| Crystal | Space group | System | Method | Remark | Result |
|---|---|---|---|---|---|
| V₈O₁₅(0 1 1) surface | P1̄, triclinic | terminated by O over O and 2 O | DFT-r2SCAN | - | m_loc of the uppermost V sites 0.80 μB |
| G-phase MnAl₁₂(1 1 0) surface | - | terminated by Al over 2 Al | DFT-r2SCAN | - | m_loc of the uppermost Mn sites 2.45 μB |
| L12 VPd₃(1 1 0) surface | - | terminated by half a layer of VPd over 2 Pd | DFT-r2SCAN | - | m_loc of the uppermost V sites 2.19 μB |
| VCoSi | Pnma | (210) surface, ending in Si over V | DFT-r2SCAN | - | m_loc of the uppermost V sites 1.31 μB |
| FeTaO4 | P2/c | (011) surface, ending in O over Fe | r²SCAN+U | - | m_loc of the uppermost Fe sites 3.77 μB |
| MnAlGe | Pnma | (210) surface, ending in MnAlGe over MnAlGe | DFT-r2SCAN | - | m_loc of the uppermost Mn sites 3.63 μB |
| LiSm₂OsO₆(0 0 1) surface | P2₁/c, monoclinic | terminated by half a layer of Sm₂O₂ over 2 O, LiOs, 2 O, Sm₂O₂ and 2 O | DFT-r2SCAN | 4f moments left out | m_loc of the uppermost Os sites 1.28 μB |
| BaSrCu₂O₄(1 1 0) surface | Amm2, orthorhombic | terminated by BaSrCu₂O₄ over BaSrCu₂O₄ | DFT-r2SCAN | - | m_loc of the uppermost Cu sites 0.15 μB |
| A15 V3Ga | Pm-3n | (100) surface, ending in half a plane of V over V2Ga | DFT-r2SCAN | - | m_loc of the uppermost V sites 1.96 μB |
| FeCo(1 1 0) surface | Fd3̄m, cubic | terminated by FeCo over FeCo | DFT-r2SCAN | - | m_loc of the uppermost Fe sites 3.04 μB; m_loc of the uppermost Co sites 2.04 μB |
| Ni₃In(1 1 0) surface | Pm3̄m, cubic | terminated by half a layer of Ni over NiIn | DFT-r2SCAN | - | m_loc of the uppermost Ni sites 0.58 μB |
| Fe4Ir | I4/m | (101) surface, ending in Fe over Fe and Ir | DFT-r2SCAN | - | m_loc of the uppermost Fe sites 3.17 μB; m_loc of the uppermost Ir sites 0.76 μB |
| YFe₂Si₂(1 0 3) surface | I4/mmm, tetragonal | terminated by Fe over Si | DFT-r2SCAN | - | m_loc of the uppermost Fe sites 2.55 μB |